r2SCAN run on Sc5Hf2Zr4 [No. 12] finished: electrons per atom (filled shells, Sc 3d) = 1.9, band centre from the Fermi level (filled shells, Sc 3d) = -0.97 eV, electrons per atom (filled shells, Hf 5d) = 3.1, band centre from the Fermi level (filled shells, Hf 5d) = -1.21 eV, electrons per atom (filled shells, Zr 4d) = 3.1, band centre from the Fermi level (filled shells, Zr 4d) = -1.20 eV
r2SCAN run on Pd3Sn2 [No. 72] finished: electrons per atom (filled shells, Pd 4d) = 9.4, band centre from the Fermi level (filled shells, Pd 4d) = -3.08 eV, electrons per atom (filled shells, Sn 5s) = 1.5, band centre from the Fermi level (filled shells, Sn 5s) = -7.38 eV, electrons per atom (filled shells, Sn 5p) = 2.4, band centre from the Fermi level (filled shells, Sn 5p) = -3.44 eV
r2SCAN run on Co3PtN [No. 221] finished: electrons per atom (filled shells, Co 3d) = 7.6, band centre from the Fermi level (filled shells, Co 3d) = -2.78 eV, electrons per atom (filled shells, Pt 5d) = 9.2, band centre from the Fermi level (filled shells, Pt 5d) = -3.23 eV, electrons per atom (filled shells, N 2p) = 4.3, band centre from the Fermi level (filled shells, N 2p) = -6.88 eV
r2SCAN run on Ti3InN [No. 12] finished: electrons per atom (filled shells, N 2p) = 4.1, band centre from the Fermi level (filled shells, N 2p) = -5.44 eV
r2SCAN run on La2RhPd [No. 12] finished: electrons per atom (filled shells, Pd 4d) = 9.3, band centre from the Fermi level (filled shells, Pd 4d) = -3.31 eV
r2SCAN run on CaMg3Pt [No. 11] finished: electrons per atom (filled shells, Pt 5d) = 9.5, band centre from the Fermi level (filled shells, Pt 5d) = -3.22 eV
r2SCAN run on V6WCr [No. 65] finished: electrons per atom (filled shells, V 3d) = 4.0, band centre from the Fermi level (filled shells, V 3d) = -1.46 eV, electrons per atom (filled shells, W 5d) = 5.2, band centre from the Fermi level (filled shells, W 5d) = -2.22 eV, electrons per atom (filled shells, Cr 3d) = 5.2, band centre from the Fermi level (filled shells, Cr 3d) = -1.75 eV
r2SCAN+rVV10 run on PdSb4 [No. 14] finished: electrons per atom (filled shells, Pd 4d) = 9.3, band centre from the Fermi level (filled shells, Pd 4d) = -3.74 eV, electrons per atom (filled shells, Sb 5s) = 1.7, band centre from the Fermi level (filled shells, Sb 5s) = -9.41 eV, electrons per atom (filled shells, Sb 5p) = 3.2, band centre from the Fermi level (filled shells, Sb 5p) = -3.35 eV
r2SCAN+rVV10 run on C18H10N2O [No. 2] finished: electrons per atom (filled shells, N 2p) = 3.5, band centre from the valence band top (filled shells, N 2p) = -3.54 eV
r2SCAN+rVV10 run on L-SbOF [Pnma] finished: electrons per atom (filled shells, Sb 5s) = 1.6, band centre from the valence band top (filled shells, Sb 5s) = -6.09 eV, electrons per atom (filled shells, Sb 5p) = 1.4, band centre from the valence band top (filled shells, Sb 5p) = -3.77 eV, electrons per atom (filled shells, O 2p) = 5.0, band centre from the valence band top (filled shells, O 2p) = -3.35 eV
r2SCAN run on BaF4 [No. 166] finished: electrons per atom (filled shells, Ba 5p) = 6.0, band centre from the valence band top (filled shells, Ba 5p) = -8.53 eV, electrons per atom (filled shells, F 2p) = 5.4, band centre from the valence band top (filled shells, F 2p) = -1.75 eV
r2SCAN run on CaLaAgF6 [No. 143] finished: electrons per atom (filled shells, F 2p) = 5.6, band centre from the valence band top (filled shells, F 2p) = -3.29 eV
r2SCAN+rVV10 run on BiMnIn2Se6 [No. 15] finished: electrons per atom (filled shells, Bi 6s) = 2.0, band centre from the Fermi level (filled shells, Bi 6s) = -10.31 eV, electrons per atom (filled shells, Bi 6p) = 2.3, electrons per atom (filled shells, Mn 3d) = 5.3, band centre from the Fermi level (filled shells, Mn 3d) = -3.35 eV, electrons per atom (filled shells, In 5s) = 1.0
r2SCAN run on Sr2RhAu3Ga4 [No. 115] finished: electrons per atom (filled shells, Ga 4p) = 2.4, band centre from the Fermi level (filled shells, Ga 4p) = -3.03 eV
r2SCAN run on TiV5Pd2 [No. 115] finished: electrons per atom (filled shells, Ti 3d) = 3.0, band centre from the Fermi level (filled shells, Ti 3d) = -1.67 eV, electrons per atom (filled shells, V 3d) = 3.9, band centre from the Fermi level (filled shells, V 3d) = -1.51 eV, electrons per atom (filled shells, Pd 4d) = 9.1, band centre from the Fermi level (filled shells, Pd 4d) = -4.35 eV
r2SCAN run on Zr2NiSb2 [No. 194] finished: electrons per atom (filled shells, Zr 4d) = 3.2, band centre from the Fermi level (filled shells, Zr 4d) = -2.75 eV, electrons per atom (filled shells, Ni 3d) = 9.0, band centre from the Fermi level (filled shells, Ni 3d) = -2.23 eV, electrons per atom (filled shells, Sb 5s) = 1.5, band centre from the Fermi level (filled shells, Sb 5s) = -10.69 eV